Computed values

At the r2SCAN level, CaLi (P4/mmm, no. 123) (remark: doubtful: it includes the strain energy of another functional's geometry) shows an energy of mixing from Ca and Li in the Fm-3m structure of 3.893 meV/atom.